Calculated properties

formula  symmetry  method  result
Sc5PdZn4  P4/mmm  r2SCAN meta-GGA  ωp 4.20 eV; √⟨v_F²⟩ 4.29 ×10⁵ m/s; ρ0λ product 12.8 ×10⁻¹⁶ Ω m²; min. plasma freq. 3.65 eV; max. plasma freq. 4.45 eV; product of resistivity and electron mean free path along the most favourable axis 11.5 ×10⁻¹⁶ Ω m²
Ca2NiGe  R3m  r2SCAN+rVV10  ωp 3.61 eV; √⟨v_F²⟩ 4.89 ×10⁵ m/s; ρ0λ product 20.0 ×10⁻¹⁶ Ω m²; min. plasma freq. 2.45 eV; max. plasma freq. 4.07 eV; product of resistivity and electron mean free path along the most favourable axis 16.8 ×10⁻¹⁶ Ω m²
Ta4Sb  I4/m  r2SCAN meta-GGA  ωp 3.03 eV; √⟨v_F²⟩ 3.29 ×10⁵ m/s; ρ0λ product 18.7 ×10⁻¹⁶ Ω m²; min. plasma freq. 2.24 eV; max. plasma freq. 4.19 eV; product of resistivity and electron mean free path along the most favourable axis 9.90 ×10⁻¹⁶ Ω m²
Ta4AlGe  P4/mcc  r2SCAN meta-GGA  ωp 3.47 eV; √⟨v_F²⟩ 3.88 ×10⁵ m/s; ρ0λ product 16.7 ×10⁻¹⁶ Ω m²; min. plasma freq. 2.47 eV; max. plasma freq. 4.88 eV; product of resistivity and electron mean free path along the most favourable axis 8.88 ×10⁻¹⁶ Ω m²
Pd8AuSb2  Cm  r2SCAN meta-GGA  ωp 3.84 eV; √⟨v_F²⟩ 4.54 ×10⁵ m/s; ρ0λ product 16.4 ×10⁻¹⁶ Ω m²; min. plasma freq. 3.20 eV; max. plasma freq. 4.51 eV; product of resistivity and electron mean free path along the most favourable axis 12.5 ×10⁻¹⁶ Ω m²
Gd2Ni2Sn  Cmmm  r2SCAN meta-GGA  ωp 3.64 eV; √⟨v_F²⟩ 3.91 ×10⁵ m/s; ρ0λ product 16.1 ×10⁻¹⁶ Ω m²; min. plasma freq. 2.34 eV; max. plasma freq. 4.19 eV; product of resistivity and electron mean free path along the most favourable axis 12.4 ×10⁻¹⁶ Ω m²
Hf4Ir3Zn  I4/mmm  r2SCAN meta-GGA  ωp 3.72 eV; √⟨v_F²⟩ 4.66 ×10⁵ m/s; ρ0λ product 17.5 ×10⁻¹⁶ Ω m²; min. plasma freq. 3.53 eV; max. plasma freq. 4.07 eV; product of resistivity and electron mean free path along the most favourable axis 14.1 ×10⁻¹⁶ Ω m²
Zr6C4P  Cmcm  r2SCAN meta-GGA  ωp 2.49 eV; √⟨v_F²⟩ 4.35 ×10⁵ m/s; ρ0λ product 36.2 ×10⁻¹⁶ Ω m²; min. plasma freq. 1.42 eV; max. plasma freq. 2.98 eV; product of resistivity and electron mean free path along the most favourable axis 26.9 ×10⁻¹⁶ Ω m²
La2Ag2Si3  Cmcm  r2SCAN meta-GGA  ωp 2.35 eV; √⟨v_F²⟩ 4.57 ×10⁵ m/s; ρ0λ product 44.4 ×10⁻¹⁶ Ω m²; min. plasma freq. 1.43 eV; max. plasma freq. 2.76 eV; product of resistivity and electron mean free path along the most favourable axis 32.5 ×10⁻¹⁶ Ω m²
Sc3Au2In  P4/mmm  r2SCAN meta-GGA  ωp 4.29 eV; √⟨v_F²⟩ 4.51 ×10⁵ m/s; ρ0λ product 13.3 ×10⁻¹⁶ Ω m²; min. plasma freq. 4.04 eV; max. plasma freq. 4.41 eV; product of resistivity and electron mean free path along the most favourable axis 13.1 ×10⁻¹⁶ Ω m²
Au5Bi4  I4/mmm  r2SCAN meta-GGA  ωp 5.12 eV; √⟨v_F²⟩ 8.86 ×10⁵ m/s; ρ0λ product 17.2 ×10⁻¹⁶ Ω m²; min. plasma freq. 4.58 eV; max. plasma freq. 6.06 eV; product of resistivity and electron mean free path along the most favourable axis 12.8 ×10⁻¹⁶ Ω m²
SrCoIn6  P4/mmm  r2SCAN meta-GGA  ωp 3.46 eV; √⟨v_F²⟩ 5.48 ×10⁵ m/s; min. plasma freq. 3.41 eV; max. plasma freq. 3.55 eV